Calculated properties

## GeSnTeSe [Cm]
DFT (PBEsol) results
remark: doubtful: the gap is so narrow that the bands may be inverted
electron effective mass: 0.16 m_0

## orthorhombic C16H12Br2N4O [Fdd2, no. 43]
r²SCAN+rVV10 results
electron effective mass: 8.80 m_0